{"compound": "AgSbF4", "space_group": "Cmmm, orthorhombic", "method": "PET-MAD-S 1.6 (machine-learned potential)", "unit-cell volume (Z = 2) [Å³]": 209.5}
{"compound": "Rb6AuBr3Cl2", "space_group": "C2/m, monoclinic", "method": "r2SCAN+rVV10", "unit-cell volume (24 atoms) [Å³]": 921.6, "volume per atom [Å³]": 38.40}
{"compound": "CdZn2SSe2", "space_group": "P3m1", "method": "Stillinger-Weber (force field)", "unit-cell volume (Z = 1) [Å³]": 140.8, "volume per atom [Å³]": 23.47}
{"compound": "Hf8NiCo3", "space_group": "P4/mmm, tetragonal", "method": "r2SCAN", "unit-cell volume [Å³]": 213.7, "number of atoms in the cell": 12, "volume per atom [Å³]": 17.81}
{"compound": "AgAl2O3Br", "space_group": "Cm, monoclinic", "method": "optB88-vdW", "unit-cell volume (14 atoms) [Å³]": 214.9}
{"compound": "Nb3IrPt2", "space_group": "P4/mmm, tetragonal", "method": "r2SCAN", "unit-cell volume [Å³]": 96.31, "number of formula units Z": 1, "volume per atom [Å³]": 16.05}
{"compound": "rocksalt GaN", "space_group": "Fm-3m, cubic", "method": "PBEsol", "unit-cell volume (8 atoms) [Å³]": 75.30}
{"compound": "PbSrTi2O6", "space_group": "P-6m2, hexagonal", "method": "PBEsol", "unit-cell volume (10 atoms) [Å³]": 132.2}
{"compound": "KMgBr3", "space_group": "Pnma, orthorhombic", "method": "r2SCAN", "unit-cell volume (Z = 4) [Å³]": 577.6}
{"compound": "Li3P", "space_group": "Fm-3m, cubic", "method": "r2SCAN+rVV10", "unit-cell volume (Z = 4) [Å³]": 207.2}
{"compound": "Sr2SbTaO6", "space_group": "P4/mmm, tetragonal", "method": "PBE", "unit-cell volume (10 atoms) [Å³]": 148.1, "volume per atom [Å³]": 14.81}
{"compound": "Gd2C", "space_group": "R-3m, rhombohedral", "method": "optB86b-vdW", "unit-cell volume (hexagonal axes, 9 atoms) [Å³]": 207.6}
{"compound": "Pb2InGaTe5", "space_group": "Pna21, orthorhombic", "method": "r2SCAN+rVV10", "unit-cell volume (Z = 4) [Å³]": 1252, "volume per atom [Å³]": 34.78}
{"compound": "CsHgBi", "space_group": "Cmcm, orthorhombic", "method": "r2SCAN", "unit-cell volume [Å³]": 573.6, "number of formula units Z": 4, "volume per atom [Å³]": 47.80}
{"compound": "HfMoWC2", "space_group": "R3m, rhombohedral", "method": "HSEsol", "unit-cell volume (hexagonal axes, 15 atoms) [Å³]": 184.5}
{"compound": "CaZnCd2F8", "space_group": "Immm", "method": "PBEsol", "unit-cell volume (24 atoms) [Å³]": 348.0, "volume per atom [Å³]": 14.50}